We ran r2SCAN on CaZn₃O₄ [P4̄3m] and found that its lowest optical-branch frequency at the BZ center (negative for an imaginary mode) is 136.3 cm^-1, its average κL at 300 K is 16.95 W m⁻¹ K⁻¹ and its directionally averaged lattice thermal conductivity at 300 K without isotope scattering is 17.70 W m⁻¹ K⁻¹.
When LiGaSSe [I2₁2₁2₁] ((010) in-plane biaxial strain of -3%) is calculated with PBEsol, the lowest optical-branch frequency at the BZ center (negative for an imaginary mode) is 83.09 cm^-1.
When ordered Ga₀.₇₅Al₀.₂₅As [Amm2] is calculated with r2SCAN, the lowest optical-branch frequency at the BZ center (negative for an imaginary mode) is 63.82 cm^-1, the average κL at 300 K is 34.90 W m⁻¹ K⁻¹ and the directionally averaged lattice thermal conductivity at 300 K without isotope scattering is 35.59 W m⁻¹ K⁻¹.
When Cd₂Hg₂ZnS₅ [Cm] is calculated with Stillinger-Weber (force field), the lowest optical-branch frequency at the BZ center (negative for an imaginary mode) is 59.91 cm^-1.
When Sn₃InO [Pm3̄m] is calculated with HSE06, the lowest optical-branch frequency at the BZ center (negative for an imaginary mode) is -217.0 cm^-1.
When RbAuF₆ [R3̄m] (at the lattice parameters of CsAuF₆) is calculated with LDA, the lowest optical-branch frequency at the BZ center (negative for an imaginary mode) is -49.98 cm^-1.
We ran rigid-ion Morse (force field) on BaMgO₂ [P3₁21] and found that its lowest optical-branch frequency at the BZ center (negative for an imaginary mode) is 86.42 cm^-1.
When Ti₅Fe [P4/mmm] is calculated with PBEsol, the lowest optical-branch frequency at the BZ center (negative for an imaginary mode) is 92.89 cm^-1.
When Li₂Al₂Se₃Te [C2] is calculated with SevenNet-0+D3(BJ) (machine-learned potential), the lowest optical-branch frequency at the BZ center (negative for an imaginary mode) is 57.57 cm^-1.
We ran r2SCAN on Ti3Zn2Ga [P4/mmm] (-0.75% biaxial strain in the (001) plane) and found that its lowest optical-branch frequency at the BZ center (negative for an imaginary mode) is 107.1 cm^-1.
When In₂Al₂NP₃ [Amm2] ((001) in-plane biaxial strain of -4.5%, no out-of-plane cell relaxation) is calculated with r2SCAN, the lowest optical-branch frequency at the BZ center (negative for an imaginary mode) is 36.09 cm^-1.
We ran HSE06 on Ti₂VAg [P4₂/mmc] and found that its lowest optical-branch frequency at the BZ center (negative for an imaginary mode) is 83.48 cm^-1.